{"formula": "Ti2AlN", "sg": "P6_3/mmc", "case": "H substituting for N (H_{N}), 1 out of 8", "xc": "r²SCAN", "density of states within about 0.4 eV of the Fermi level [states/eV per atom]": 0.496}
{"formula": "LaI2F", "sg": "P6_3/mmc", "xc": "r2SCAN+rVV10", "electron mass (in the ab plane) [m_e]": 1.6, "electron mass (along c) [m_e]": 1.9}
{"formula": "Mo3Si4", "sg": "I4/mmm", "xc": "r²SCAN", "width of the hyperbolic range of photon energy [eV]": 0.00, "chroma C*": 3, "lightness L*": 75, "redness a*": -1, "yellowness b*": 2, "least plasma energy over polarisations [eV]": 2.41}
{"formula": "Zn2SeS", "sg": "P-4m2", "case": "neutral vacant Zn site (Va_{Zn}), in the zinc-rich limit", "xc": "r²SCAN", "formation energy [eV]": 4.0}
{"formula": "Sr2IrZn", "sg": "Amm2", "xc": "r²SCAN", "width of hyperbolic range [eV]": 0.00, "mean interband ε2 from 800 to 2500 nm": 20}
{"formula": "BaCuPS4", "sg": "I-4", "xc": "r²SCAN", "calculated band gap [eV]": 2.4}
{"formula": "BaHf(BO3)2", "sg": "R-3c", "case": "temperature: 300 K", "xc": "r²SCAN", "frequency below which heat is carried in 100 nm grains (50%) [cm-1]": 67, "frequency below which heat is carried in 100 nm grains (90%) [cm-1]": 238}
{"formula": "SrYPt4", "sg": "F-43m", "xc": "r²SCAN", "colour CIELAB (L*)": 80, "colour CIELAB (a*)": 1, "colour CIELAB (b*)": 0.00, "colour CIELAB (C*)": 1}